DFT results

Within r2SCAN meta-GGA, Rb3AuSn4 [Pmmn] is found to have a volume of the unit cell of 636.2 Å³ and a number of formula units Z of 2.

C15 Co₂Ti was studied in DFT (PBEsol), where its conventional cell volume equals 281.4 Å³ and its number of atoms in the cell equals 24.

CsNa2LaCl6 [R3] was studied in DFT-LDA, where its volume of the unit cell (hexagonal axes) equals 832.7 Å³ and its number of atoms in the cell equals 30.

CaSrSn2O6 [P4/mmm] was studied in SevenNet-0 (machine-learned potential), where its unit-cell volume equals 136.7 Å³ and its number of atoms in the cell equals 10.

orthorhombic PSi [Cmc2₁] was studied in OFR2, where its unit cell volume (Z = 24) equals 1008 Å³.

Within r²SCAN+rVV10, triclinic F₁₂PdSb₂ [P1̄] is found to have a unit cell volume of 204.9 Å³ and a number of formula units Z of 1.

Within DFT (PBE), thiospinel CuS₄Ti₂ [Fd3̄m] is found to have a unit cell volume (Z = 8) of 1009 Å³.

Within r²SCAN+rVV10, cubic CaCs₂F₆Mg [Fm3̄m] is found to have a unit cell volume of 640.4 Å³ and a number of atoms in the cell of 40.